{"compound": "tetragonal MgHgSi₂P₄", "space_group": "I4̄", "system": "Tb_Hg center", "method": "HSE06 hybrid DFT", "remark": "4f levels left out", "(+1/0) level relative to the valence band maximum [eV]": 1.99, "(+1/0) level's depth below the conduction band minimum [eV]": 0.21}
{"compound": "β-gallium(III) oxide", "space_group": "C2/m", "system": "(C_O + C_O) complex", "method": "HSE06 hybrid DFT", "(+2/+1) level relative to the valence band maximum [eV]": 2.84, "(+2/+1) level's depth below the conduction band minimum [eV]": 1.34, "(+1/−1) level relative to the valence band maximum [eV]": 2.92, "(+1/−1) level's depth below the conduction band minimum [eV]": 1.26, "(−1/−2) level relative to the valence band maximum [eV]": 3.49, "(−1/−2) level's depth below the conduction band minimum [eV]": 0.69}
{"compound": "wadsleyite (Mg2SiO4)", "space_group": "Imma", "system": "interstitial H", "method": "DD-RSH-CAM", "(+1/−1) level relative to the valence band maximum [eV]": 6.27, "(+1/−1) level's depth below the conduction band minimum [eV]": 2.57}
{"compound": "B-type yttria", "system": "C_O center, crystallographic site 2a located at 0, 0, 0", "method": "r²SCAN with HSE06 band edges", "(+4/+3) level relative to the valence band maximum [eV]": 2.25, "(+4/+3) level's depth below the conduction band minimum [eV]": 3.36, "(0/−1) level relative to the valence band maximum [eV]": 2.92, "(0/−1) level's depth below the conduction band minimum [eV]": 2.68, "(−1/−2) level relative to the valence band maximum [eV]": 3.64, "(−1/−2) level's depth below the conduction band minimum [eV]": 1.97}
{"compound": "tetragonal Ba₂YHO₃", "space_group": "P4/nmm", "system": "v_O center, multiplicity 2, Wyckoff letter c, fractional position 0.25, 0.25, 0.92", "method": "HSE06 hybrid DFT", "(+2/+1) level relative to the valence band maximum [eV]": 2.95, "(+2/+1) level's depth below the conduction band minimum [eV]": 1.64, "(+1/0) level relative to the valence band maximum [eV]": 3.50, "(+1/0) level's depth below the conduction band minimum [eV]": 1.09, "(0/−1) level relative to the valence band maximum [eV]": 4.47, "(0/−1) level's depth below the conduction band minimum [eV]": 0.12}
{"compound": "monoclinic Sr₄Cu₂O₇", "space_group": "P2₁/c", "system": "N_O center, crystallographic site 2a located at 0, 0, 0", "method": "HSE06 hybrid DFT", "(+2/+1) level relative to the valence band maximum [eV]": 0.65, "(+2/+1) level's depth below the conduction band minimum [eV]": 1.52, "(+1/0) level relative to the valence band maximum [eV]": 1.60, "(+1/0) level's depth below the conduction band minimum [eV]": 0.58}
{"compound": "orthorhombic Ca₂Sn (dicalcium stannide)", "space_group": "Pnma", "system": "Fe_Ca center, multiplicity 4, Wyckoff letter c, fractional position 0.16, 0.25, 0.57", "method": "r²SCAN with HSE06 band edges", "(0/−1) level relative to the valence band maximum [eV]": 0.21, "(0/−1) level's depth below the conduction band minimum [eV]": 0.18}
{"compound": "triclinic Rb₂Li₂SiO₄", "space_group": "P1̄", "system": "Si_Li center, atomic position 2i: 0.43, 0.19, 0.44", "method": "r²SCAN with HSE06 band edges", "remark": "further charges may be stable", "(+3/+1) level relative to the valence band maximum [eV]": 2.48, "(+3/+1) level's depth below the conduction band minimum [eV]": 3.25}
{"compound": "Ba2TiO4", "space_group": "P21/c", "system": "Cr on Ti's site", "method": "r²SCAN with HSE06 band edges", "remark": "Its formation energy is below zero at every Fermi level, so either the crystal takes up this defect in bulk, or a competing phase that would limit it isn't listed", "(−1/−2) level relative to the valence band maximum [eV]": 5.11, "(−1/−2) level's depth below the conduction band minimum [eV]": 0.63, "(−2/−4) level relative to the valence band maximum [eV]": 5.43, "(−2/−4) level's depth below the conduction band minimum [eV]": 0.31}
{"compound": "triclinic ZnIn₂TeSe₃", "space_group": "P1", "system": "N_Se center, crystallographic site 1a located at 0.39, 0.92, 0.26", "method": "r²SCAN+rVV10 with HSE06 band edges", "remark": "further charges may be stable", "(0/−1) level relative to the valence band maximum [eV]": 0.61, "(0/−1) level's depth below the conduction band minimum [eV]": 1.05}
{"compound": "Cs2TeI6", "space_group": "Fm-3m", "system": "Te vacancy", "method": "r²SCAN+rVV10 with HSE06 band edges", "(+2/+1) level relative to the valence band maximum [eV]": 0.28, "(+2/+1) level's depth below the conduction band minimum [eV]": 1.50, "(+1/0) level relative to the valence band maximum [eV]": 0.45, "(+1/0) level's depth below the conduction band minimum [eV]": 1.32}
{"compound": "brookite (titanium dioxide)", "system": "Nb_Ti center", "expt.": "TiO2 (phase not stated): defect level below the conduction band = 0.2 eV (for Nb, donor, impurity ionisation energy), defect level below the conduction band = 0.05 eV (for Nb, donor, approximate ionization energy)", "method": "HSE06 hybrid DFT", "remark": "further charges may be stable", "(+1/0) level relative to the valence band maximum [eV]": 3.78, "(+1/0) level's depth below the conduction band minimum [eV]": 0.09}
{"compound": "4H-silicon carbide", "system": "(Fᵢ + C_Si) complex", "method": "HSE06 hybrid DFT", "remark": "the host may rearrange around C_Si–F_i(+1); C_Si–F_i can rearrange into a lower defect", "(+1/−1) level relative to the valence band maximum [eV]": 1.64, "(+1/−1) level's depth below the conduction band minimum [eV]": 1.50}
{"compound": "AlN (aluminum nitride)", "system": "(Sc_Al + C_N) complex", "method": "r2SCAN meta-GGA", "(+3/0) level relative to the valence band maximum [eV]": -0.16, "(0/−1) level relative to the valence band maximum [eV]": 1.70}
{"compound": "monoclinic RhSnS", "space_group": "P2₁/c", "system": "Br_S center", "method": "r²SCAN with HSE06 band edges", "remark": "further charges may be stable", "(+1/0) level relative to the valence band maximum [eV]": 0.34, "(+1/0) level's depth below the conduction band minimum [eV]": 0.21}
{"compound": "a-Si₃₃.₃₃O₆₆.₆₇", "system": "C_O center, mean value for the sites sampled", "method": "HSE06 hybrid DFT", "remark": "this method failed its lab check; a learned potential made the glass; HSE06 spreads holes too much in silica", "(−1/−2) level relative to the valence band maximum [eV]": 6.65, "(−1/−2) level's depth below the conduction band minimum [eV]": 0.84}
{"compound": "tetragonal YNbO4", "space_group": "I41/a", "system": "Nb vacancy", "method": "r²SCAN with HSE06 band edges", "(+2/+1) level relative to the valence band maximum [eV]": 1.50, "(+2/+1) level's depth below the conduction band minimum [eV]": 3.95, "(+1/0) level relative to the valence band maximum [eV]": 1.82, "(+1/0) level's depth below the conduction band minimum [eV]": 3.64}
{"compound": "barium tetragermanate-type BaSi₄O₉", "space_group": "P321", "system": "Hᵢ center", "method": "DD-RSH-CAM", "(+1/−1) level relative to the valence band maximum [eV]": 5.95, "(+1/−1) level's depth below the conduction band minimum [eV]": 2.76}
{"compound": "AgCuAl2O4", "space_group": "P-6m2", "system": "Mg on Cu's site", "method": "HSE06 hybrid DFT", "(+1/0) level relative to the valence band maximum [eV]": 2.22, "(+1/0) level's depth below the conduction band minimum [eV]": 0.12}
{"compound": "rhombohedral MgCN₂ (magnesium cyanamide)", "space_group": "R3̄m", "system": "Li_Mg center", "method": "DD-RSH-CAM", "remark": "further charges may be stable", "(0/−1) level relative to the valence band maximum [eV]": 1.14, "(0/−1) level's depth below the conduction band minimum [eV]": 5.59}
{"compound": "titanite-type CaAlTaO₅", "system": "Hᵢ center", "method": "r²SCAN with HSE06 band edges", "(+1/−1) level relative to the valence band maximum [eV]": 4.39, "(+1/−1) level's depth below the conduction band minimum [eV]": 1.15}
{"compound": "monoclinic AlICl₆", "space_group": "P2₁", "system": "O_Cl center, crystallographic site 2a located at 0.19, 0.81, 0.95", "method": "HSE06 hybrid DFT", "(+1/0) level relative to the valence band maximum [eV]": 0.78, "(+1/0) level's depth below the conduction band minimum [eV]": 2.64, "(0/−1) level relative to the valence band maximum [eV]": 1.61, "(0/−1) level's depth below the conduction band minimum [eV]": 1.81}
{"compound": "T-yttrium tantalate", "space_group": "I4₁/a", "system": "Y_Ta center", "method": "HSE06 hybrid DFT", "remark": "further charges may be stable", "(0/−2) level relative to the valence band maximum [eV]": 1.31, "(0/−2) level's depth below the conduction band minimum [eV]": 4.75}
{"compound": "orthorhombic In₂Se₃ (indium(III) selenide)", "space_group": "Imm2", "system": "Mg_In center", "method": "r²SCAN+rVV10 with HSE06 band edges", "remark": "further charges may be stable", "(0/−1) level relative to the valence band maximum [eV]": 0.52, "(0/−1) level's depth below the conduction band minimum [eV]": 0.61}
{"compound": "BaSr2O3", "space_group": "Immm", "system": "N on O's site, site 4j at 0.5 0 0.18", "method": "HSE06 hybrid DFT", "(+1/0) level relative to the valence band maximum [eV]": 0.85, "(+1/0) level's depth below the conduction band minimum [eV]": 3.07, "(0/−1) level relative to the valence band maximum [eV]": 2.22, "(0/−1) level's depth below the conduction band minimum [eV]": 1.71}
{"compound": "hexagonal La₃AgSiS₇", "space_group": "P6₃", "system": "Si_S center, multiplicity 6, Wyckoff letter c, fractional position 0.09, 0.26, 0.52", "method": "HSE06 hybrid DFT", "(−1/−2) level relative to the valence band maximum [eV]": 2.38, "(−1/−2) level's depth below the conduction band minimum [eV]": 0.42}
{"compound": "monoclinic InGaZnO₄ (IGZO)", "space_group": "P2/m", "system": "(Sn_Ga + F_O) complex, ordered alloy phase", "method": "r2SCAN meta-GGA", "(+2/0) level relative to the valence band maximum [eV]": 1.73}
{"compound": "monoclinic hafnia", "system": "(Liᵢ + Lu_Hf) complex", "method": "HSE06 hybrid DFT", "remark": "some electrons of Lu_Hf–Li_i(-1) may be the host's own", "(0/−1) level relative to the valence band maximum [eV]": 5.57, "(0/−1) level's depth below the conduction band minimum [eV]": 0.12}
{"compound": "HfZrO₄ (HZO)", "space_group": "Pc", "system": "(Sc_Hf + Ga_Hf) complex, ordered alloy phase", "method": "r2SCAN meta-GGA", "remark": "Ga_Hf–Sc_Hf(-4) can rearrange into a lower defect; some electrons of Ga_Hf–Sc_Hf(-4) may be the host's own; the host may rearrange around Ga_Hf–Sc_Hf(-4)", "(−2/−4) level relative to the valence band maximum [eV]": 4.60}
{"compound": "tetragonal AgBiCr₂O₈", "space_group": "I4̄", "system": "v_Ag center", "method": "r²SCAN with HSE06 band edges", "remark": "further charges may be stable; By its imaginary polar vibration the perfect crystal would distort at 0 K, and these numbers are for the undistorted form", "(+1/−1) level relative to the valence band maximum [eV]": 0.52, "(+1/−1) level's depth below the conduction band minimum [eV]": 2.02}
{"compound": "TaON", "space_group": "C2/m", "system": "Co on Ta's site, site 4i at 0.19 0 0.8", "method": "r²SCAN with HSE06 band edges", "(+2/+1) level relative to the valence band maximum [eV]": 0.20, "(+2/+1) level's depth below the conduction band minimum [eV]": 3.17, "(+1/0) level relative to the valence band maximum [eV]": 0.75, "(+1/0) level's depth below the conduction band minimum [eV]": 2.62, "(0/−1) level relative to the valence band maximum [eV]": 1.13, "(0/−1) level's depth below the conduction band minimum [eV]": 2.25}
{"compound": "triclinic Y₃BiO₇", "space_group": "P1̄", "system": "Cl_O center, atomic position 2i: 0.07, 0.65, 0.62", "method": "HSE06 hybrid DFT", "(+1/−1) level relative to the valence band maximum [eV]": 1.81, "(+1/−1) level's depth below the conduction band minimum [eV]": 1.24}